Computed values

crystal, space group, method, result
K5AlSe4, P-42m, DFT-HSE06, unit-cell volume (Z = 1) 330.7 Å³; volume per atom 33.07 Å³
NiCu2, P-62m, DFT-HSE06, unit-cell volume (Z = 3) 103.6 Å³
Zr2FeNiSb2, R3m, DFT-r2SCAN, "unit-cell volume (hexagonal axes, 18 atoms) 339.3 Å³"
NaCl-type CsH, -, DFT-PBE, unit-cell volume 266.4 Å³; number of formula units Z 4
K2ThMo3O12, C2/c, DFT-r2SCAN, unit-cell volume (Z = 4) 1112 Å³
Li3Al, Fm-3m, DFT-r2SCAN, unit-cell volume (Z = 4) 272.4 Å³
VS2, P63mc, r2SCAN+rVV10, unit-cell volume 107.0 Å³; number of formula units Z 2
HfVCSi, R3m, PET-OMat-S (machine-learned potential), unit-cell volume (hexagonal axes) 163.5 Å³; number of atoms in the cell 12
CdI2-type VCl2, P-3m1, DFT-r2SCAN, unit-cell volume 67.77 Å³; number of atoms in the cell 3
C3H7NO2, P-1, DFT (LDA), unit-cell volume 208.7 Å³; number of atoms in the cell 26
Au2SiS3, P-1, r2SCAN+rVV10, unit-cell volume 278.4 Å³; number of atoms in the cell 12
CsRbO2, C222_1, DFT-PBEsol, unit-cell volume 374.8 Å³; number of formula units Z 4